Computed values

Crystal; Symmetry; Theory; Result
rhombohedral PtAu2Sn3 intermetallic; R-3c; r2SCAN; "average Bader volume of Pt 23.4 Å3; average Bader volume of Au 23.0 Å3; average Bader volume of Sn 20.6 Å3"
monoclinic nickel germanide Ni6Ge5; C2/m; r2SCAN; "average Bader volume of Ni 11.3 Å3; average Bader volume of Ge 14.3 Å3"
orthorhombic Fr3IF2; Immm; r2SCAN+rVV10; "average Bader volume of Fr 43.1 Å3; average Bader volume of I 61.9 Å3; average Bader volume of F 18.9 Å3"
tetragonal scandium tungsten ruthenium silicide Sc2WRu5Si2; P4/mbm; r2SCAN; "average Bader volume of Sc 10.3 Å3; average Bader volume of W 14.8 Å3; average Bader volume of Ru 18.9 Å3; average Bader volume of Si 10.3 Å3"